SrPdPtSn2 in P4/nmm by DFT-r2SCAN -> interband ε_2 at 3 eV 4.5, interband ε_2 at 5 eV 6.7
Ti3Te4 in C2/m by DFT-r2SCAN -> density ρ 6.19 g/cm³
Rh5Pt6Zn in Immm by DFT-r2SCAN -> magnetic moment per atom 0.3 μB/atom
CaPd6As4 in P-6m2 by DFT-r2SCAN -> ΔH_f -0.6 eV atom⁻¹
Mg2CdHgZn2Te6 in P2, +2.4% biaxial strain parallel to (001), zero out-of-plane strain by DFT-HSE06 -> average nearest-neighbor distance ⟨d_NN⟩ 2.805 Å, smallest first-neighbour distance of magnesium 2.847 Å, longest Mg–X distance (X = first-shell neighbor) 2.906 Å
LN-type ZnTiO3, interstitial Ti by r2SCAN with HSE06 band edges (remark: further charges may be stable) -> charge-state transition level (4+/3+) referenced to the VBM 2.92 eV, charge-state transition level (4+/3+) under the CBM 1.65 eV, charge-state transition level (3+/2+) referenced to the VBM 3.32 eV, charge-state transition level (3+/2+) under the CBM 1.25 eV
rankinite (Ca3Si2O7) by DFT-HSE06 -> calculated band-gap energy 6.2 eV
CaAu4Sb2 in Pnma by DFT-r2SCAN -> ΔH_f -0.3 eV atom⁻¹
BaCuAgGe2 in I-4m2 by DFT-r2SCAN -> mean imaginary dielectric constant ε₂ due to interband transitions at wavelengths of 800 to 2500 nm 10
ZrS3 in Cmcm by r2SCAN+rVV10 -> electron mass parallel to the c-axis 0.38 m_0, electron m* (∥ a) 1.2 m_0, electron mass parallel to the b-axis 3.4 m_0
Cs2NiTe2 in Immm by r2SCAN+rVV10 shifted to the HSE06 gap -> calculated absorption edge offset above E_g 0.87 eV, energy at which direct absorption first reaches 10 per micrometre 2.97 eV, 589 nm absorption coefficient due to k-conserving transitions 0.00 per μm, ideal solar cell efficiency for a 0.5 μm thick absorber with direct absorption only 7.5 %
V4Si2C in Pbam by the RPA on formation and cohesion (on r2SCAN's orbitals) -> RPA formation energy -0.52 eV atom⁻¹